Computed values

We ran r2SCAN+rVV10 on Zr3TiO8 in P21/c and found that its calculated density is 5.48 g cm⁻³ and its cohesive energy per atom is 7.47 eV/atom. We ran r2SCAN+rVV10 on a-Ge₂₈Sb₃₄Te₃₈ (remark: a learned potential made the glass) and found that its mass density (ρ) is 5.756 g cm⁻³, its modulus of elasticity in tension is 27.706 GPa, its average CN is 2.983, its mean bond distance is 2.765 angstrom and its formation energy E_f is 0.074 eV/atom. When amorphous La56Hf38Ti6 oxide is calculated with r2SCAN+rVV10 (remark: a learned potential made the glass), the mass density (ρ) is 7.205 g cm⁻³, the modulus of elasticity in tension is 94.159 GPa, the average cation coordination number is 6.463, the mean bond distance is 2.318 angstrom and the formation energy E_f is -3.732 eV/atom. When ScRh2Si2 in I4/mmm is calculated with DFT (r2SCAN), the calculated density is 6.63 g cm⁻³, the E_compound − E_competing phases is -42 meV per atom, the cohesive energy per atom is 5.93 eV/atom and the total DOS at the Fermi energy is 0.41 per eV per atom. When Ba2Pt2InSnGe4 in P4mm (2 + 2 superlattice) is calculated with DFT (r2SCAN), the calculated density is 8.397 g cm⁻³, the mean nearest-neighbour (NN) spacing is 2.771 angstrom, the a is 4.721 angstrom, the unit-cell edge length c is 21.10 angstrom, the avg. distance from Sn to its 5 NNs is 2.816 angstrom and the avg. distance from In to its 5 NNs is 2.833 angstrom. When 4H-carborundum in P6₃mc is calculated with DFT (r2SCAN), the calculated density is 3.22 g cm⁻³, the E_compound − E_competing phases is -299 meV per atom and the cohesive energy per atom is 6.44 eV/atom. As measured, it has a density of 3.2 g/cm³ (4H). As measured, SiC (β, F-43m) has a cohesive energy of 1227 kJ/mol (0 K, from formation enthalpies). When Rb₃SrNb₄(PO₄)₈ in C2/m is calculated with hybrid DFT (HSE06), the calculated density is 3.20 g cm⁻³ and the E_compound − E_competing phases is 11 meV per atom. We ran r2SCAN+D4 on BiSbS3 in Pnma and found that its calculated density is 5.62 g cm⁻³ and its E_compound − E_competing phases is 4 meV per atom.